First-principles data

crystal, symmetry, case, theory, remark, κ_L along a in a single 100 nm grain [W m⁻¹ K⁻¹], intragrain lattice thermal conductivity along b for a grain size of 100 nm [W m⁻¹ K⁻¹], phonon thermal conductivity in the c direction inside one 100 nm grain [W m⁻¹ K⁻¹]
Si2 Te3, P-31m, for T = 600 K, r2SCAN+rVV10, -, 1.8, 1.8, 0.39
Gd1 Li1 O2, Pnma, for T = 300 K, r2SCAN, -, 2.7, 4.2, 2.3
Al1 In1 O6 Zn3, R3m, for T = 600 K, r2SCAN, -, 8.8, 8.8, 3.4
Fe6Ge5, C2/m, at 300 K, r2SCAN, "metallic, and in good metals electrons carry most of the heat; the lattice part leaves out scattering by electrons, so may be too high", 2.7, 2.4, 1.9
Cu1 Hf1 K1 S3, Cmcm, for T = 300 K, r2SCAN, -, 3.5, 0.61, 2.9
Al1 O6 Sc1 Te1, P-31c, for T = 600 K, r2SCAN, -, 5.2, 5.2, 3.8
Ba1 Ge1 Se4 Zn1, Ama2, for T = 600 K, r2SCAN+rVV10, -, 0.56, 0.70, 1.1
Ba1 Ca1 S2, R-3m, for T = 300 K, r2SCAN+rVV10, -, 3.8, 3.8, 2.5
grossite CaAl₄O₇, -, for T = 300 K, r2SCAN, -, 4.1, 3.8, 5.6
Al1 O2 S1 Y1, P4mm, for T = 300 K, r2SCAN, -, 16, 16, 7.2
Ba1 Cr2 O14 P4, P-1, for T = 300 K, r2SCAN+U, -, 3.5, 3.3, 3.0
Ca1 Mg2 S3, P-3m1, for T = 600 K, r2SCAN, -, 3.4, 3.4, 3.3